MnCo2Pd (No. 99)
functional: PBEsol
remark: another spin order may be lower
total magnetic moment: 7.27 μB/formula unit

L12-ordered PtFe3
functional: LDA
total magnetic moment: 8.01 μB/formula unit

Na2BaInF8 (No. 10)
functional: r2SCAN
total magnetic moment: 0.00 μB/formula unit

Na3MnScO3F2 (No. 156)
functional: r²SCAN+U
total magnetic moment: 0.00 μB/formula unit

double perovskite Ba2NdMoO6 (No. 87)
functional: PBE
remark: 4f moments left out
total magnetic moment: 0.31 μB/formula unit

D022-MgAl3
functional: r2SCAN
total magnetic moment: 0.00 μB/formula unit

HfRu2NbO8 (No. 10)
functional: PBEsol
remark: doubtful; another spin order may be lower
total magnetic moment: 0.59 μB/formula unit

La2ZnO4 (No. 138)
functional: r²SCAN+U
total magnetic moment: 0.00 μB/formula unit

Pu2Te4O11Cl2 (No. 2)
functional: r²SCAN+U
total magnetic moment: 0.00 μB/formula unit

CrTe2 (No. 205)
functional: PBEsol
remark: other calculations of this phase find no net moment
total magnetic moment: 2.46 μB/formula unit

Gd4PdO7 (No. 12)
functional: PBEsol
remark: other calculations of this phase find no net moment
total magnetic moment: 28.00 μB/formula unit

Na2CuF4 (No. 14)
functional: r2SCAN
total magnetic moment: 1.00 μB/formula unit

CoGaS3 (No. 164)
functional: r²SCAN+rVV10
total magnetic moment: 0.00 μB/formula unit

YCuPb (No. 216)
functional: r2SCAN
total magnetic moment: 0.00 μB/formula unit

Ca3NiMnO6 (No. 167)
functional: TASK
remark: not the ground state
total magnetic moment: 5.00 μB/formula unit

CaSc2Pt3 (No. 123)
functional: r2SCAN
total magnetic moment: 0.00 μB/formula unit